Calculated properties

Q: What does DD-RSH-CAM give for a missing N atom in hexagonal BN?
A: The (0/+) defect level above the top of the valence band is 4.07 eV, the (0/+) defect level below the bottom of the conduction band is 2.67 eV, the (-/0) defect level above the top of the valence band is 5.19 eV and the (-/0) defect level below the bottom of the conduction band is 1.54 eV.

Task: estimate the DFT-HSE06 result for a substitutional Pr impurity at the Sn site in 1T-SnSe2 (P-3m1) (remark: 4f levels left out).
Answer: (-/+) defect level above the top of the valence band 0.49 eV and (-/+) defect level below the bottom of the conduction band 0.81 eV

Task: estimate the DFT-HSE06 result for a substitutional Zr impurity at the Tm site in O12 Tm6 U1 (R-3) (remark: further charges may be stable; 4f levels left out).
Answer: (0/+) defect level above the top of the valence band 2.48 eV and (0/+) defect level below the bottom of the conduction band 1.24 eV

Task: estimate the DFT-HSE06 result for a substitutional Zr impurity at the Si site in silicon-oxygen glass (33.3 at.% Si and 66.7 at.% O) (avg. over sites) (remark: this method failed its lab check; a learned potential made the glass; HSE06 spreads holes too much in silica).
Answer: (0/+) defect level above the top of the valence band 0.08 eV, (0/+) defect level below the bottom of the conduction band 7.41 eV, (-/0) defect level above the top of the valence band 7.13 eV and (-/0) defect level below the bottom of the conduction band 0.36 eV

Q: What does DD-RSH-CAM give for an Ar interstitial in tetragonal ZrO2?
A: The (2+/4+) defect level above the top of the valence band is 2.28 eV, the (2+/4+) defect level below the bottom of the conduction band is 4.38 eV, the (0/2+) defect level above the top of the valence band is 2.85 eV and the (0/2+) defect level below the bottom of the conduction band is 3.81 eV.

Q: What does r²SCAN+rVV10 with HSE06 band edges give for a Cu self-interstitial in Cu1 K1 S1 (Pnma)?
A: The (0/+) defect level above the top of the valence band is 2.11 eV, the (0/+) defect level below the bottom of the conduction band is 0.83 eV, the (-/0) defect level above the top of the valence band is 2.40 eV and the (-/0) defect level below the bottom of the conduction band is 0.54 eV.

Task: estimate the DFT-HSE06 result for Si vacancy in gamma-Si3N4 (Fd-3m) (site 16d at 0.5 0.5 0.5).
Answer: (4-/3-) defect level above the top of the valence band 2.64 eV and (4-/3-) defect level below the bottom of the conduction band 2.11 eV

Task: estimate the r²SCAN with HSE06 band edges result for a substitutional N impurity at the O site in Ag2 Bi1 O3 (Pnn2) (multiplicity 4, Wyckoff letter c, fractional position 0.2, 0.82, 0.82).
Answer: (2+/3+) defect level above the top of the valence band 0.17 eV, (2+/3+) defect level below the bottom of the conduction band 1.41 eV, (-/2+) defect level above the top of the valence band 0.50 eV and (-/2+) defect level below the bottom of the conduction band 1.08 eV

Q: What does r²SCAN with HSE06 band edges give for Al on the P site in Al2 Ca3 P4 (C2/c) (Wyckoff site 8f, x = 0.11, y = 0.33, z = 0.48) (remark: further charges may be stable)?
A: The (-/0) defect level above the top of the valence band is 0.98 eV, the (-/0) defect level below the bottom of the conduction band is 0.95 eV, the (2-/-) defect level above the top of the valence band is 1.54 eV and the (2-/-) defect level below the bottom of the conduction band is 0.38 eV.

Task: estimate the DD-RSH-CAM result for a substitutional Al impurity at the Ti site in O16 Sn7 Ti1 (Immm) (remark: further charges may be stable).
Answer: (-/0) defect level above the top of the valence band 1.83 eV and (-/0) defect level below the bottom of the conduction band 2.74 eV

Task: estimate the DFT-HSE06 result for the Al–O complex (Al(Si)–O(N)) in N2 O1 Si2 (Cmc21) (remark: the host may rearrange around Al_Si–O_N(-2)).
Answer: (2-/0) defect level above the top of the valence band 5.49 eV and (2-/0) defect level below the bottom of the conduction band 1.12 eV

Task: estimate the DFT-r2SCAN result for the vacancy–H complex (V(Ge)–H(i)) in zinc-blende Si0.5Ge0.5 (F-43m) (alloy with ordered site occupancy) (remark: v_Ge–H_i(-1) can rearrange into a lower defect; v_Ge–H_i(-2) can rearrange into a lower defect).
Answer: (2-/-) defect level above the top of the valence band 0.76 eV

Task: estimate the r²SCAN with HSE06 band edges result for a Li interstitial in Ba2 Si1 (Pnma).
Answer: (0/+) defect level above the top of the valence band 0.30 eV and (0/+) defect level below the bottom of the conduction band 0.00 eV

Task: estimate the r²SCAN with HSE06 band edges result for F on O's site in Sr2Bi2O5 (P21/m) (site 4f at 0.19 0.51 0.93).
Answer: (0/+) defect level above the top of the valence band 2.66 eV, (0/+) defect level below the bottom of the conduction band 0.56 eV, (-/0) defect level above the top of the valence band 2.81 eV and (-/0) defect level below the bottom of the conduction band 0.41 eV

Task: estimate the r²SCAN with HSE06 band edges result for La on Pd's site in LaPdSbO6 (P312) (remark: further charges may be stable).
Answer: (-/0) defect level above the top of the valence band 0.73 eV and (-/0) defect level below the bottom of the conduction band 2.82 eV

Q: What does r²SCAN+rVV10 with HSE06 band edges give for a missing Zr atom in Ac2 Cs2 Se6 Zr1 (C2/m) (remark: further charges may be stable)?
A: The (0/2+) defect level above the top of the valence band is 0.89 eV, the (0/2+) defect level below the bottom of the conduction band is 1.79 eV, the (3-/0) defect level above the top of the valence band is 1.42 eV, the (3-/0) defect level below the bottom of the conduction band is 1.26 eV, the (4-/3-) defect level above the top of the valence band is 1.76 eV and the (4-/3-) defect level below the bottom of the conduction band is 0.92 eV.